Calculated properties

We ran r2SCAN meta-GGA on Sn₃Si₆C (Cm, #8) and found that its cell volume (Z = 2) is 437.5 Å³ and its volume per atom is 21.87 Å³.
We ran DFT (PBE) on CsNaPb₂Cl₆ (P4/mmm, #123) and found that its unit cell volume is 375.5 Å³ and its number of atoms in the cell is 10.
We ran r2SCAN meta-GGA on Mg2Y6N (Fm-3m) and found that its unit cell volume is 967.8 Å³, its number of atoms in the cell is 36 and its volume per atom is 26.88 Å³.
We ran r2SCAN meta-GGA on MgNb4Rh5 (P4/mmm) and found that its conventional cell volume is 154.9 Å³, its number of atoms in the cell is 10 and its volume per atom is 15.49 Å³.
When Y₂VCo₁₆ (R3m, #160) is calculated with r2SCAN meta-GGA, the volume of the conventional unit cell (hexagonal axes, 57 atoms) is 724.5 Å³.
When V₃AlB₄ (Pmmm, #47) is calculated with r2SCAN meta-GGA, the volume of the conventional unit cell (8 atoms) is 73.76 Å³ and the volume per atom is 9.220 Å³.
We ran DFT (PBEsol) on CrCdSTe (P3m1, #156) and found that its volume of the unit cell (Z = 1) is 84.32 Å³.
We ran r2SCAN+rVV10 on La₃Bi₅O₈I₄Cl₄ (Pmm2, #25) and found that its cell volume (Z = 1) is 527.8 Å³ and its volume per atom is 21.99 Å³.